Calculated properties

When Pd$_5$TaP [P4/mmm] is calculated with DFT (r2SCAN), the unscreened Drude plasma energy is 2.81 eV, the lowest bare plasma energy over all polarisations is 2.74 eV, the lowest plasmon energy is 21.37 eV, the α$_s$ (opaque sample) is 44 %, the fraction of daylight transmitted by a 10-nm-thick film is 19 % and the hyperbolic bandwidth is 0.00 eV.
When Au$_8$Rh [I4/mmm] is calculated with DFT (r2SCAN), the unscreened Drude plasma energy is 5.92 eV, the lowest bare plasma energy over all polarisations is 5.85 eV, the lowest plasmon energy is 22.88 eV, the localised surface plasmon Q factor (−ε$_1$/ε$_2$) for 633 nm light is 0.82, the α$_s$ (opaque sample) is 32 % and the fraction of daylight transmitted by a 10-nm-thick film is 29 %.
When Pt$_{10}$LaCaSb$_2$ [R-3] is calculated with DFT (r2SCAN), the unscreened Drude plasma energy is 2.43 eV, the lowest bare plasma energy over all polarisations is 2.28 eV, the lowest plasmon energy is 12.35 eV, the α$_s$ (opaque sample) is 40 %, the fraction of daylight transmitted by a 10-nm-thick film is 18 % and the hyperbolic bandwidth is 0.00 eV.
When YHf2Zr3N6 [C2/m] is calculated with DFT (r2SCAN), the unscreened Drude plasma energy is 6.58 eV, the lowest bare plasma energy over all polarisations is 5.60 eV, the lowest plasmon energy is 2.98 eV, the energy width of the transparent range above the plasmon is 0.05 eV, the localised surface plasmon Q factor (−ε$_1$/ε$_2$) for 633 nm light is 6.0 and the α$_s$ (opaque sample) is 16 %.
When Mn$_2$CoSr$_3$O$_9$ [C2/m] is calculated with r2SCAN+U, the unscreened Drude plasma energy is 1.75 eV, the lowest bare plasma energy over all polarisations is 1.63 eV, the lowest plasmon energy is 0.81 eV, the energy width of the transparent range above the plasmon is 0.36 eV, the α$_s$ (opaque sample) is 71 % and the fraction of daylight transmitted by a 10-nm-thick film is 41 %.
We ran DFT (r2SCAN) on BaMgPdGa [R3m] and found that its unscreened Drude plasma energy is 4.35 eV, its lowest bare plasma energy over all polarisations is 2.14 eV, its lowest plasmon energy is 2.76 eV, its energy width of the transparent range above the plasmon is 0.00 eV, its localised surface plasmon Q factor (−ε$_1$/ε$_2$) for 633 nm light is 0.89 and its α$_s$ (opaque sample) is 40 %.
When BaRuInP [P4/nmm] is calculated with r2SCAN+rVV10, the unscreened Drude plasma energy is 4.88 eV, the lowest bare plasma energy over all polarisations is 1.21 eV, the lowest plasmon energy is 10.88 eV, the localised surface plasmon Q factor (−ε$_1$/ε$_2$) for 633 nm light is 0.50, the α$_s$ (opaque sample) is 42 % and the fraction of daylight transmitted by a 10-nm-thick film is 46 %.
When Al$_2$ZnHf$_2$ [C2/m] is calculated with DFT (r2SCAN), the unscreened Drude plasma energy is 3.09 eV, the lowest bare plasma energy over all polarisations is 2.52 eV, the lowest plasmon energy is 15.99 eV, the α$_s$ (opaque sample) is 46 %, the fraction of daylight transmitted by a 10-nm-thick film is 26 % and the hyperbolic bandwidth is 0.00 eV.